Computed values

According to r²SCAN, Ca2YRhO6 (P21/c) has a Rh magnetic moment of 0.94 Bohr magnetons.

According to r²SCAN, NbCoIr2 (Amm2) has a Fermi-level DOS projected onto Nb 4d orbitals (per eV per Nb atom) of 0.22, a Fermi-level DOS projected onto Co 3d orbitals (per eV per Co atom) of 0.48 and a Fermi-level DOS projected onto Ir 5d orbitals (per eV per Ir atom) of 0.35.

At the r²SCAN level, NbAs (Cmcm) shows an ε″ (interband, 0.5 eV) of 73, an ε″ (interband, 0.75 eV) of 40, an ε″ (interband, 1 eV) of 32, an ε″ (interband, 1.25 eV) of 30, an ε″ (interband, 1.5 eV) of 24 and an ε″ (interband, 2 eV) of 21.

According to r²SCAN+rVV10, BeIn2Cl4 (I-42m) has an electron eff. mass (ab plane) of 0.77 m_e and an electron m* (∥ c) of 0.023 m_e.